## orthorhombic ordered TiSi0.5Ge0.5 in #31
DFT-PBEsol results
unit cell volume (8 atoms): 120.8 Å³

## rhombohedral Hf3Ge3N8 in #166
r2SCAN+D3(BJ)-ATM results
volume of the conventional unit cell (hexagonal axes): 489.3 Å³
number of formula units Z: 3
volume per atom: 11.65 Å³

## tetragonal Rb2AgNbO4 in #121
vdW-DF2 results
unit-cell volume: 355.3 Å³
number of atoms in the cell: 16
volume per atom: 22.21 Å³

## bcc copper
AM05 results
unit-cell volume (2 atoms): 22.53 Å³
volume per atom: 11.27 Å³

## rock-salt ScN in Fm-3m
DFT-PBEsol results
unit cell volume (Z = 4): 89.47 Å³
volume per atom: 11.18 Å³

## rhombohedral Ac2AsBr2 in #166
r2SCAN+rVV10 results
unit cell volume (hexagonal axes): 529.5 Å³
number of formula units Z: 3

## rhombohedral potassium hexafluoroiodate(V) (KIF6) in #146
DFT-r2SCAN results
conventional cell volume (hexagonal axes, 24 atoms): 397.0 Å³
volume per atom: 16.54 Å³

## trigonal SrMg2Bi2 in #164
DFT-PBE results
unit-cell volume (5 atoms): 163.5 Å³